Computed values

- TaN (P6_3/mmc): optB88-vdW conventional cell volume 43.23 Å³, number of formula units Z 2
- Ba2RhIr2B2 (C2/m): r2SCAN unit cell volume (14 atoms) 252.3 Å³
- K3Cu3FeF12 (R-3): r2SCAN cell volume (hexagonal axes) 774.6 Å³, number of atoms in the cell 57
- Ba2SeH2 (P-3m1): LDA conventional cell volume (5 atoms) 127.3 Å³
- CaCu6Si2 (P4/mmm): r2SCAN unit cell volume 126.5 Å³, number of atoms in the cell 9
- ZrPtS4 (Cm): r²SCAN+D3(BJ) unit-cell volume (12 atoms) 240.4 Å³
- Mg5SiP2 (P-1): r²SCAN+rVV10 conventional cell volume 1375 Å³, number of atoms in the cell 64, volume per atom 21.49 Å³
- ordered Mg0.5Zn0.5Se (R3m): MACE-MPA-0+D3(BJ) (machine-learned potential) volume of the unit cell (hexagonal axes, 24 atoms) 586.4 Å³
- HfSn2S6 (R-3): optB88-vdW unit-cell volume (hexagonal axes) 630.3 Å³, number of atoms in the cell 27, volume per atom 23.34 Å³
- Pd3CoSe2Te2 (P3m1): PBE volume of the unit cell (Z = 1) 155.1 Å³, volume per atom 19.39 Å³
- Ti4Ga2CN (P-3m1): r2SCAN unit cell volume 106.0 Å³, number of formula units Z 1
- arsenopyrite-type FeAsSe: r²SCAN+rVV10 unit cell volume (12 atoms) 186.4 Å³, volume per atom 15.53 Å³
- Cs4Si3S3 (Fmm2): PET-OMat-S (machine-learned potential) unit cell volume 1475 Å³, number of formula units Z 4
- MgZnO2 (Pmc21): HSE06 unit cell volume 94.96 Å³, number of formula units Z 2
- Ba4Zn2Sb3P (Cm): HSE06 volume of the unit cell (20 atoms) 685.4 Å³
- RbTlCdF4 (I4mm): r2SCAN volume of the conventional unit cell (Z = 2) 267.1 Å³
- InAl2GaAsSb3 (Pm): HSE06 volume of the conventional unit cell 231.2 Å³, number of formula units Z 1, volume per atom 28.90 Å³
- layered LiRhO2 (R-3m): PET-OMat-S (machine-learned potential) cell volume V (hexagonal axes) 115.9 Å³, number of atoms in the cell 12
- HfPtGa (P-62c): r2SCAN unit cell volume 309.6 Å³, number of atoms in the cell 18, volume per atom 17.20 Å³
- LaMgPO (R-3m): PBEsol cell volume (hexagonal axes, 24 atoms) 464.3 Å³
- 2H-AgFeO2 (P6_3/mmc): r²SCAN+U unit-cell volume (Z = 2) 99.84 Å³, volume per atom 12.48 Å³
- Ti3In (Imm2): PBEsol unit-cell volume 141.2 Å³, number of atoms in the cell 8
- Ti2RuCu (P4/mmm): MACE-MPA-0 (machine-learned potential) volume of the conventional unit cell (Z = 1) 57.74 Å³, volume per atom 14.43 Å³
- Cs2LiAlF6 (P-3m1): r²SCAN+rVV10 unit cell volume (10 atoms) 159.9 Å³
- Cr2NbVO8 (Pmmm): LDA volume of the unit cell 117.9 Å³, number of atoms in the cell 12
- Li2CoSnS4 (I-42m): r²SCAN+rVV10 unit-cell volume (Z = 2) 328.9 Å³, volume per atom 20.56 Å³
- Rb2ZrF4Cl2 (C2/m): HSE06 unit-cell volume 427.6 Å³, number of formula units Z 2, volume per atom 23.76 Å³
- GaBiN (R-3m): r²SCAN+rVV10 unit cell volume (hexagonal axes) 338.2 Å³, number of formula units Z 6
- Rb5Co2S6 (C2/m): r2SCAN unit cell volume (Z = 2) 840.3 Å³, volume per atom 32.32 Å³
- MnCuGa (P63/mmc): HSE06 volume of the unit cell 87.77 Å³, number of atoms in the cell 6
- Ag3InTiSe4 (P-43m): HSE06 cell volume 261.5 Å³, number of formula units Z 1, volume per atom 29.05 Å³
- C6H22N4O16P4Zn4 (P-1): r²SCAN+rVV10 cell volume V (Z = 1) 480.5 Å³, volume per atom 8.580 Å³